Simulation summary

Cd5Hg3S7Se (R3m); PET-OMat-S (machine-learned potential); unit-cell volume (hexagonal axes): 1291 Å³; number of atoms in the cell: 48
AgInBi₂ (No. 71); GGA-PBE; unit-cell volume (Z = 2): 229.0 Å³
Sn₂S₃Se (No. 164); r2SCAN+D3(BJ); unit-cell volume (12 atoms): 281.8 Å³
Ti₅Co₄Pt (No. 123); r²SCAN; unit-cell volume (Z = 1): 138.3 Å³; volume per atom: 13.83 Å³